{"compound": "SnRh4Y2Mg2Si3", "space_group": "C2/m", "method": "r²SCAN", "D(E) averaged from about 0.4 eV below to about 0.4 eV above E_F [states/eV per atom]": 0.431, "E − E(Cm ordering) [meV/atom]": 9.414}
{"compound": "KOsP2O8", "space_group": "R-3", "method": "r²SCAN", "energy above the convex hull [meV/atom]": 9, "cohesive energy of the solid [eV atom⁻¹]": 5.21, "theoretical density [g/cm³]": 4.16, "DFT+SOC formation energy [eV atom⁻¹]": -2.004}
{"compound": "KSiTe2", "space_group": "Fmm2", "method": "HSE06", "theoretical band gap E_g [eV]": 2.1}
{"compound": "Ir2InSn", "space_group": "P4/mmm", "method": "r²SCAN", "(ρλ)_c [10⁻¹⁶ Ω m²]": 7.428}
{"compound": "La2YIn", "space_group": "P4/mmm", "method": "r²SCAN", "V_zz(In) [×10²¹ V/m²]": 2.36, "EFG asymmetry (In)": 0.00, "magnitude of C_Q(In) [MHz]": 44.1, "highest pure quadrupole resonance frequency of indium [MHz]": 7.35}
{"compound": "MgCdTeSe", "space_group": "R3m", "system": "Nd on Cd's site", "method": "HSE06", "remark": "4f levels left out", "(+1/0) charge transition level above the VBM [eV]": 1.80, "(+1/0) charge transition level below the CBM [eV]": 0.03}
{"compound": "P41212 TeO2 (100) with a Cmcm ScSi (010) overlayer, fit 2", "method": "r2SCAN+rVV10", "remark": "this method failed a lab check: work of separation", "W_sep [J m-2]": 2.99}
{"compound": "Ti7Mn8Sn5", "space_group": "I4/m", "system": "double counting: fixed, bands: r2scan, kelvin: 600", "method": "r2SCAN+DMFT at 600 K with a fixed double counting", "percentage of magnetic-ion-derived states at the poorer edge of the DMFT gap E_g, reported as 0 if E_g is zero or set by a wide band [%]": 0.00}
{"compound": "LiO8", "space_group": "P-1", "method": "rVV10", "remark": "doubtful: a missing or small moment may come from starting with too little spin, or none", "D(E) averaged from about 0.4 eV below to about 0.4 eV above E_F [states/eV per atom]": 0.328}
{"compound": "Sn3NiSr(101) surface", "space_group": "I4mm", "system": "a half-occupied layer of Sr termination above Sn and Ni and, on the other side, a half-occupied layer of Sr termination above Sn and Sn", "method": "r²SCAN", "mean specific surface energy [J m-2]": 0.72, "mean direction-averaged surface stress (tensile positive) [N/m]": 1.3}
{"compound": "TlOsOCl4", "space_group": "C2/m", "method": "r2SCAN+rVV10", "V_zz(Tl) [×10²¹ V/m²]": 4.39, "V_zz(O) [×10²¹ V/m²]": 4.90, "EFG asymmetry (O)": 0.05, "magnitude of C_Q(O) [MHz]": 3.03, "highest pure quadrupole resonance frequency of oxygen [MHz]": 0.909}
{"compound": "Rh3Sn4", "system": "(100) film, about 12 Å thick, with Ni for the outermost Rh", "method": "HISS", "WF [eV]": 4.1}